Calculated properties

crystal	space group	case	functional	remark	result	experimental value
WRu5	P-62m	-	r²SCAN	-	energy above hull 20 meV/atom; cohesive energy 6.60 eV/atom; states at Fermi level 0.73 per eV per atom; unenhanced Sommerfeld coefficient 10.38 mJ/(mol K²); density 13.75 g/cm³; formation energy with spin-orbit coupling -0.025 eV/atom	-
AgGa$_5$Ti$_4$	P4/mmm, no. 123	-	r²SCAN	-	energy above hull 53 meV/atom; cohesive energy 3.99 eV/atom; states at Fermi level 0.55 per eV per atom; unenhanced Sommerfeld coefficient 12.9 mJ/(mol K²); density 6.88 g/cm³	-
MnCo5	P-62m	-	r²SCAN	-	energy above hull 160 meV/atom; cohesive energy 4.39 eV/atom; states at Fermi level 0.71 per eV per atom; unenhanced Sommerfeld coefficient 10.08 mJ/(mol K²); density 8.60 g/cm³	-
TiV6Al2	C2/m	-	r²SCAN	-	energy above hull 79 meV/atom; cohesive energy 4.60 eV/atom; states at Fermi level 0.53 per eV per atom; unenhanced Sommerfeld coefficient 11.34 mJ/(mol K²); density 5.17 g/cm³	-
Pt-alloyed Cu$_9$Al$_4$ (Pt site fraction 14/36 on the Cu sublattice)	-	-	r²SCAN	it fails the test of stability	volume change on forming from the elements -2.89 %; heat of formation -0.552 eV/atom; energy above competing phases 0.083 eV/atom	-
CoIr$_3$Ru (001)	C2/m, no. 12	10.1-Å-thick slab	PBEsol+DMFT	-	electronic heat capacity coefficient γ 23.555 mJ/(mol K²)	-
Ta2Si	I4/mcm	-	r²SCAN	-	volume at 300 K 16.11 Å³/atom; density at 300 K 13.40 g/cm³; static bulk modulus 228 GPa; bulk modulus at 0 K 226 GPa; bulk modulus at 300 K 224 GPa; heat capacity at constant pressure at 300 K 68.4 J/(mol K)	density = 13.54 g/cm³ (tetragonal, X-ray density)
TbNiAl$_{2}$	Cmcm	-	PBEsol+DMFT	-	electronic heat capacity coefficient γ 5.576 mJ/(mol K²)	-
Mn$_7$Pt$_{24}$Th	Pm-3m, no. 221	-	r2SCAN, harmonic	-	ratio of the lowest phonon gap's upper edge to its lower (1 if there is no gap) by r2SCAN 1; zero-point energy by r2SCAN 24.3 meV per atom; vibrational entropy at 298 K by r2SCAN 1242 J/(mol K)	-
Mg$_2$PRh$_2$	P4/mbm, no. 127	-	r²SCAN	-	energy above hull 67 meV/atom; cohesive energy 4.20 eV/atom; states at Fermi level 0.40 per eV per atom; unenhanced Sommerfeld coefficient 4.75 mJ/(mol K²); density 6.03 g/cm³	-
La5Mo2O12	P1	-	r2SCAN+U	-	vibrational entropy (50 K) 30 J/(mol K); vibrational entropy (100 K) 110 J/(mol K); vibrational entropy (200 K) 283 J/(mol K); vibrational entropy (298 K) 426 J/(mol K); vibrational entropy (600 K) 722 J/(mol K); vibrational entropy (1000 K) 956 J/(mol K)	-
Te$_3$V	P2$_1$/m, no. 11	-	r2SCAN+rVV10	-	energy above hull 135 meV/atom; cohesive energy 3.39 eV/atom; states at Fermi level 0.44 per eV per atom; unenhanced Sommerfeld coefficient 4.16 mJ/(mol K²); density 6.45 g/cm³; formation energy with spin-orbit coupling -0.273 eV/atom	-
AuPb$_2$	-	-	r²SCAN	-	volume change on forming from the elements -1.48 %; heat of formation -23.61 kJ/mol; energy above competing phases -5.52 kJ/mol	-
InLa$_5$Pt$_2$	I4/mcm, no. 140	-	r²SCAN	-	energy above hull 13 meV/atom; cohesive energy 5.03 eV/atom; states at Fermi level 0.88 per eV per atom; unenhanced Sommerfeld coefficient 16.48 mJ/(mol K²); density 8.28 g/cm³; formation energy with spin-orbit coupling -0.846 eV/atom	-
CuGa$_3$Ni$_5$	P6$_3$/mcm, no. 193	-	r²SCAN	-	energy above hull 35 meV/atom; cohesive energy 4.25 eV/atom; states at Fermi level 0.48 per eV per atom; unenhanced Sommerfeld coefficient 10.08 mJ/(mol K²); density 9.00 g/cm³	-
hydrophilite (calcium chloride) (CaCl2)	-	-	GGA-PBEsol	-	lowest optical phonon at the zone centre (negative if imaginary) 40.30 cm⁻¹; mean linear thermal expansion coefficient at 300 K 24.38 10⁻⁶/K; mean Grüneisen parameter at 300 K 1.090; heat capacity at constant pressure at 300 K 72.57 J/(mol K); entropy at 298.15 K 111.66 J/(mol K)	linear thermal expansion coefficient = 22.3 10⁻⁶/K (300 to 463 K), heat capacity = 72.59 J/(mol K), standard entropy = 104.6 J/(mol K)
amorphous La50Al40Hf10 oxynitride with 31% N	-	-	r2SCAN+rVV10	a learned potential made the glass	vibrational entropy at 300 K 2.55 k_B per atom; zero-point energy 67.0 meV/atom	-
AlZn$_4$	I4/m, no. 87	-	r²SCAN	-	energy above hull 38 meV/atom; cohesive energy 1.86 eV/atom; states at Fermi level 0.28 per eV per atom; unenhanced Sommerfeld coefficient 3.35 mJ/(mol K²); density 6.49 g/cm³	-
Ir$_9$ZnZr$_2$	P4/mmm, no. 123	-	r²SCAN	-	energy above hull 61 meV/atom; cohesive energy 6.93 eV/atom; states at Fermi level 0.83 per eV per atom; unenhanced Sommerfeld coefficient 23.6 mJ/(mol K²); density 18.2 g/cm³; formation energy with spin-orbit coupling -0.510 eV/atom	-
Au$_2$LaSi$_2$	I4/mmm, no. 139	element: Au	r2SCAN, harmonic	-	ratio of the lowest phonon gap's upper edge to its lower (1 if there is no gap) by r2SCAN 1.09; zero-point energy by r2SCAN 29.0 meV per atom; vibrational entropy at 298 K by r2SCAN 193.5 J/(mol K); mean frequency of Au's vibrations by r2SCAN 69 cm⁻¹; mean force constant of Au by r2SCAN 71 N/m; root-mean-square displacement of Au along one axis at 0 K by r2SCAN 0.0372 Å	-
Al$_4$TiY	F-43m, no. 216	-	r²SCAN	-	energy above hull 89 meV/atom; cohesive energy 4.30 eV/atom; states at Fermi level 0.34 per eV per atom; unenhanced Sommerfeld coefficient 4.74 mJ/(mol K²); density 3.73 g/cm³	-
GeIrZn$_2$	P6$_3$/mmc, no. 194	-	r²SCAN	-	energy above hull 0.0 meV/atom; cohesive energy 3.76 eV/atom; states at Fermi level 0.17 per eV per atom; unenhanced Sommerfeld coefficient 1.60 mJ/(mol K²); density 10.66 g/cm³; formation energy with spin-orbit coupling -0.264 eV/atom	-
Ba3Ni4Ga2	C2/m	-	r²SCAN	-	energy above hull 69 meV/atom; cohesive energy 3.59 eV/atom; states at Fermi level 0.64 per eV per atom; unenhanced Sommerfeld coefficient 13.50 mJ/(mol K²); density 6.21 g/cm³	-
Ba$_2$RhSb	Amm2, no. 38	-	r2SCAN+rVV10	-	energy above hull 146 meV/atom; cohesive energy 4.00 eV/atom; states at Fermi level 0.26 per eV per atom; unenhanced Sommerfeld coefficient 2.48 mJ/(mol K²); density 6.20 g/cm³; formation energy with spin-orbit coupling -0.736 eV/atom	-
Ga$_9$Ni$_{13}$	C2/m, no. 12	-	r²SCAN	-	energy above hull 0.0 meV/atom; cohesive energy 4.29 eV/atom; states at Fermi level 0.45 per eV per atom; unenhanced Sommerfeld coefficient 23.5 mJ/(mol K²); density 8.78 g/cm³	-
Y7Ru6Sn23	P-3m1	-	r²SCAN	-	energy above hull 0.0 meV/atom; cohesive energy 4.42 eV/atom; states at Fermi level 0.38 per eV per atom; unenhanced Sommerfeld coefficient 32.4 mJ/(mol K²); density 7.86 g/cm³; formation energy with spin-orbit coupling -0.485 eV/atom	-
Ba3Pd2Ag	R-3c	-	r²SCAN	-	energy above hull 27 meV/atom; cohesive energy 3.32 eV/atom; states at Fermi level 0.61 per eV per atom; unenhanced Sommerfeld coefficient 8.58 mJ/(mol K²); density 6.17 g/cm³	-
Bi$_2$Sb$_3$Sr$_8$	Cmmm, no. 65	-	r2SCAN+rVV10	-	energy above hull 107 meV/atom; cohesive energy 3.31 eV/atom; states at Fermi level 0.23 per eV per atom; unenhanced Sommerfeld coefficient 7.2 mJ/(mol K²); density 4.80 g/cm³; formation energy with spin-orbit coupling -1.069 eV/atom	-
Ba$_2$MgN$_4$Re	P2$_1$/m, no. 11	-	r²SCAN	-	energy above hull 30 meV/atom; cohesive energy 4.95 eV/atom; states at Fermi level 0.45 per eV per atom; unenhanced Sommerfeld coefficient 8.40 mJ/(mol K²); density 6.59 g/cm³; formation energy with spin-orbit coupling -0.883 eV/atom	-
AlAs$_2$Li$_3$Mo$_2$O$_{14}$	P-1, no. 2	-	r²SCAN	-	isochoric heat capacity (50 K) 46 J/(mol K); isochoric heat capacity (100 K) 152 J/(mol K); isochoric heat capacity (200 K) 306 J/(mol K); isochoric heat capacity (298 K) 392 J/(mol K); isochoric heat capacity (600 K) 495 J/(mol K); isochoric heat capacity (1000 K) 528 J/(mol K)	-
BaCuNiSb$_2$	I-4m2, no. 119	-	r²SCAN	-	energy above hull 68 meV/atom; cohesive energy 3.67 eV/atom; states at Fermi level 0.37 per eV per atom; unenhanced Sommerfeld coefficient 4.40 mJ/(mol K²); density 7.16 g/cm³; formation energy with spin-orbit coupling -0.538 eV/atom	-
TaRuAu	I4mm	-	PBEsol+DMFT	-	electronic heat capacity coefficient γ 1.425 mJ/(mol K²)	-